Calculated properties

| crystal | symmetry | case | measured | functional | result |
|---|---|---|---|---|---|
| stannite Cu2ZnSiTe4 | - | +3% biaxial strain in the (110) plane, other dimensions held | unstrained Cu2ZnSiTe4 (tetragonal, I-42m): band gap 1.47 eV | GW (G₀W₀@r2SCAN) | theoretical electronic band gap 0.67 eV |
| full-Heusler Fe2CrSi | - | - | - | DFT-r2SCAN | atomic volume 10.7 Å^3/atom |
| C5H5NO4S | P212121 | - | - | r2SCAN+rVV10 | S quadrupolar coupling magnitude 3.05 MHz; highest nuclear quadrupole resonance frequency of sulfur 1.55 MHz |
| wurtzite magnesium selenide | #186 | electrons in the conduction band | - | r2SCAN+SOC | (PF/τ)_max (300 K) 1.9 ×10¹⁰ W/(m K² s); (PF/τ)_max (600 K) 5.3 ×10¹⁰ W/(m K² s); (PF/τ)_max (900 K) 9.4 ×10¹⁰ W/(m K² s) |
| Ca3Pd2Ag4 | #12 | - | - | DFT-r2SCAN | intraband plasma frequency 4.45 eV; Fermi velocity vF (rms) 7.05 ×10⁵ m/s; ρ·λ 18.1 ×10⁻¹⁶ Ω m²; minimum plasma frequency 4.12 eV; largest principal plasma frequency 4.88 eV; product of resistivity and electron mean free path along the most favourable axis 15.7 ×10⁻¹⁶ Ω m² |
| GaAsO4 (gallium arsenate) | #109 | temperature: 300, bands: hse06, carriers: electrons, doping: 19 | - | strained cells' stresses (r2SCAN) | P-wave modulus (AMSET input) 369 GPa |
| SrBiS2Cl | #12 | - | - | AM05 | formation energy from the elements -1.27 eV/atom |
| Nb2Ru3Al | #65 | - | - | DFT-r2SCAN | interband contribution to ε2 at 3 eV 30; interband contribution to ε2 at 5 eV 14 |